Calculated properties

MoRh2Al2Ge3 (P-1) by r2SCAN meta-GGA → cell volume 246.9 Å³, number of atoms in the cell 16
TlGaS2 (P3m1) by PBE+D3(BJ) → volume of the conventional unit cell (Z = 2) 192.5 Å³
TaWCN (P3m1) by DFT-LDA → volume of the conventional unit cell (Z = 3) 125.0 Å³
ScMnSe3 (C2/m) by rev-vdW-DF2 → unit cell volume (20 atoms) 464.6 Å³
Sn7S3Se4 (R3m) by DFT-LDA → cell volume (hexagonal axes, Z = 3) 1030 Å³, volume per atom 24.52 Å³
AuBrCl2 (C2/c) by rev-vdW-DF2 → volume of the conventional unit cell (Z = 4) 442.4 Å³
LiHgInPb (P2/m) by r2SCAN meta-GGA → volume of the unit cell 98.04 Å³, number of atoms in the cell 4
CaTaSi4C2N5 (Cmc2_1) by r2SCAN meta-GGA → conventional cell volume 578.8 Å³, number of atoms in the cell 52
Hg5S4Se (Cm) by SevenNet-0 (machine-learned potential) → volume of the conventional unit cell 556.5 Å³, number of atoms in the cell 20
CaAl3Zn (I4mm) by r2SCAN meta-GGA → unit cell volume (10 atoms) 197.1 Å³
GaAlNAs (P-4m2) by HSE06 hybrid DFT → unit cell volume (8 atoms) 128.3 Å³
Rb2Li2AsBr (R3m) by PET-MAD-S 1.6 (machine-learned potential) → cell volume (hexagonal axes) 683.7 Å³, number of formula units Z 3
HfSnO3 (P21/c) by r2SCAN meta-GGA → unit-cell volume 282.2 Å³, number of formula units Z 4
C4H8CuN4O8 (C2/c) by r2SCAN+rVV10 → volume of the unit cell (Z = 4) 915.0 Å³
Al4TeSe2S (Pm) by rVV10 → volume of the unit cell (8 atoms) 213.6 Å³
W2PdB2 (Immm) by r2SCAN meta-GGA → unit cell volume (10 atoms) 113.1 Å³
Rb2AuCuO2 (C2/m) by r2SCAN meta-GGA → unit cell volume (Z = 2) 305.9 Å³, volume per atom 25.49 Å³
V3As2O9 (P4bm) by r2SCAN+U → volume of the conventional unit cell (Z = 2) 367.1 Å³
α-ThSi2-type CaSi2 by DFT (PBE) → volume of the unit cell 248.8 Å³, number of formula units Z 4
TlGaF4 (P4/mmm) by HSE06 hybrid DFT (remark: doubtful: two programs disagree under PBEsol) → unit cell volume (6 atoms) 95.11 Å³, volume per atom 15.85 Å³
Mg8GaSn7As16 (I-4) by HSEsol → cell volume 1708 Å³, number of atoms in the cell 64
PtFe3SiS2 (R-3m) by DFT (PBEsol) → conventional cell volume (hexagonal axes, Z = 3) 285.0 Å³
Mg4LaZn (Pmma) by PET-OMAD-S (machine-learned potential) → unit cell volume 284.5 Å³, number of atoms in the cell 12
low cristobalite (SiO2) by r2SCAN meta-GGA → conventional cell volume (Z = 4) 171.9 Å³, volume per atom 14.32 Å³